| formula | case | functional | proportion of antisites at 1000 K predicted by a cluster expansion of machine learning interatomic potential energies [%] | ordering energy from an MLIP-based cluster expansion [meV/atom] |
|---|---|---|---|---|
| orthorhombic LuFeO3 | pair: Fe Lu | PET-OMATPES, in a cluster expansion on structures that the potential relaxed and DFT didn't | 0.0 | 97 |